Calculated properties

optPBE-vdW predicts that MgIr3 (space group Imm2, orthorhombic) (12 GPa) has a lowest zone-center optical phonon frequency (negative if imaginary) of 116.5 cm-1.

HISS predicts that GaB2P2Sb (space group P3m1, trigonal) has a lowest zone-center optical phonon frequency (negative if imaginary) of 95.69 cm-1.

DFT (PBEsol) gives LaYPdGa (space group Amm2) a lowest zone-center optical phonon frequency (negative if imaginary) of 59.41 cm-1, an electron-phonon coupling parameter of 0.579 and a mean free path le of conduction electrons at room temperature of 2.758 nm.

SevenNet-0 (machine-learned potential) predicts that HfTaMo2 (space group Fm-3m, cubic) has a lowest zone-center optical phonon frequency (negative if imaginary) of 56.31 cm-1.

SevenNet-0 (machine-learned potential) predicts that MgInBr2Cl (space group P4/mmm, tetragonal) (+3% axial strain along [110] at fixed cross-section) has a lowest zone-center optical phonon frequency (negative if imaginary) of -50.62 cm-1.

DFT (PBEsol) predicts that MnNi3S4 (space group P-43m, cubic) (ε_biax = -0.75% in the (110) plane) has a lowest zone-center optical phonon frequency (negative if imaginary) of 120.0 cm-1.

DFT (PBEsol) predicts that InCl (space group Cmcm, orthorhombic) (+1.5% equibiaxial strain in (001), other strain components zero) has a lowest zone-center optical phonon frequency (negative if imaginary) of 23.08 cm-1.

MACE-MPA-0 (machine-learned potential) gives Ba2RuZnO6 (space group Fm-3m, cubic) (remark: not the ground state) a lowest zone-center optical phonon frequency (negative if imaginary) of 96.71 cm-1.

hybrid DFT (HSE06) gives AgCr2BiF8 (space group I422, tetragonal) a lowest zone-center optical phonon frequency (negative if imaginary) of 65.28 cm-1.

DFT (r2SCAN) gives Cs2Hg3Pb2S8 (space group P-1) a lowest zone-center optical phonon frequency (negative if imaginary) of 23.81 cm-1.

DFT (PBEsol) gives Mg4HfGe3O12 (space group P-1, triclinic) a lowest zone-center optical phonon frequency (negative if imaginary) of -65.22 cm-1, a mean high-frequency relative permittivity of 4.182 and a direction-averaged n(0) of 2.045.

DFT (PBEsol) predicts that TiPdGe (space group P-62m, hexagonal) (+1% axial strain along [11-20] at fixed cross-section) has a lowest zone-center optical phonon frequency (negative if imaginary) of 83.57 cm-1.

hybrid DFT (HSE06) gives CsLiSnBr4Cl2 (space group C2, monoclinic) (ε_biax = -2% in the (001) plane) a lowest zone-center optical phonon frequency (negative if imaginary) of 27.30 cm-1.

DFT (PBEsol) predicts that Ti4N (space group Pm-3m) has a lowest zone-center optical phonon frequency (negative if imaginary) of 196.2 cm-1.

SevenNet-l3i5 (machine-learned potential) gives NaAuZn2Sn (space group I4mm, tetragonal) (in the SrAuZn2Sn lattice) a lowest zone-center optical phonon frequency (negative if imaginary) of -27.03 cm-1.

hybrid DFT (HSE06) predicts that NbTaV (space group Imma) (+3% shear strain between [100] and [001]) has a lowest zone-center optical phonon frequency (negative if imaginary) of 101.2 cm-1.

PET-MAD-S 1.6 (machine-learned potential) predicts that Sn7C (space group P-43m, cubic) (applied [001]–[110] shear of +1.5%) has a lowest zone-center optical phonon frequency (negative if imaginary) of 49.70 cm-1.

DFT (r2SCAN) predicts that Rb4GaBr5 (space group I4) has a lowest zone-center optical phonon frequency (negative if imaginary) of 29.44 cm-1.

DFT (r2SCAN) predicts that In2Al3As5 (space group I-4m2) (at 2 GPa) has a lowest zone-center optical phonon frequency (negative if imaginary) of 49.63 cm-1.

DFT (r2SCAN) gives V2Co3Ni (space group Cmmm, orthorhombic) (10 GPa) a lowest zone-center optical phonon frequency (negative if imaginary) of 159.7 cm-1.

DFT (r2SCAN) predicts that AlBP2 (space group P3m1, trigonal) (3 GPa) has a lowest zone-center optical phonon frequency (negative if imaginary) of 133.6 cm-1, a direction-averaged lattice contribution to the thermal conductivity at room temperature of 69.67 W/(m K), a κL perpendicular to c at room temperature of 71.90 W/(m K), a lattice thermal conductivity in the c direction at room temperature of 65.21 W/(m K) and a directionally averaged lattice thermal conductivity at room temperature without isotope scattering of 70.78 W/(m K).

DFT (r2SCAN) gives KNa2MgH5 (space group Immm, orthorhombic) a lowest zone-center optical phonon frequency (negative if imaginary) of 109.1 cm-1, a mean high-frequency relative permittivity of 2.958 and a direction-averaged n(0) of 1.720.

hybrid DFT (HSE06) predicts that HfTa2WO10 (space group P4mm, tetragonal) (applied [110]–[001] shear of +5.4%) has a lowest zone-center optical phonon frequency (negative if imaginary) of 48.06 cm-1.

DFT (LDA) predicts that KTiF5 (space group Immm, orthorhombic) has a lowest zone-center optical phonon frequency (negative if imaginary) of -36.51 cm-1.